Calculated properties

PET-MAD-S 1.6 (machine-learned potential) predicts that monoclinic ordered Sn0.25Si0.125Ge0.625 (Cm) (under biaxial strain of +3% in the (001) plane) (remark: without LO-TO splitting) has a top zone-centre optical mode of 358 cm-1. DFT (r2SCAN) gives recoil-free γ-ray resonance absorption by osmium-189 in tetragonal ThOs2Ge2 (I4/mmm) an Os Mössbauer isomer shift with respect to the ¹⁸⁹Ir source of 0.63 mm/s. r2SCAN with HSE06 band edges predicts that Ga on N's site in Ca6GaN5 (P63/mcm) (site 6g at 0.7 0 0.25, in the growth that favours it most) (remark: further charges may be stable) has a defect formation energy at the valence band maximum (q = +3) of -1.56 eV and a defect formation energy at the valence band maximum (q = +2) of -0.80 eV. r2SCAN, for the best-conducting or the mean polarisation predicts that hexagonal ordered Rb0.25K0.75Si2 (P6/mmm) has a lowest plasmon energy for the electric field along the most conductive direction or averaged over directions of 1.92 eV. r2SCAN+rVV10 gives triclinic C8H7N5O2 (P-1) a K/G of 2.32, a longitudinal sound velocity of 3.51 km/s, a shear-wave speed cs of 1.84 km/s, a mean sound speed of 2.05 km/s, a Debye temperature of 285 K and a lower limit of lattice thermal conductivity of 0.87 W/m-K. PBEsol+DMFT at 600 K with U = 3.4 eV and J = 0.48 eV gives La2RuN3 (Immm) (u: 3.4, j: 0.48, double counting: following, bands: pbesol, kelvin: 600) a proportion of states on the magnetic ions at the poorer edge of the DMFT band gap, defined as 0 if the gap is absent or set by a broad band of 0.00 %. r2SCAN shifted to the HSE06 gap+SOC predicts that cubic Rb4MgU3O12 (Im-3m) has a photon energy at which the direct absorption coefficient reaches 10 μm⁻¹ of 4.12 eV, a linear absorption coefficient (direct transitions, 589 nm) of 0.00 per μm and a theoretical maximum power conversion efficiency of a 0.5 μm thick solar cell from direct absorption of 1.3 %. DFT (PBEsol) predicts that Hg2Ge2PAs3 (C2) (-0.5% biaxial strain in the (001) plane) has an E_strain of 0.517 meV atom⁻¹ and a mean in-plane normal stress in the tension-positive convention of -0.614 GPa.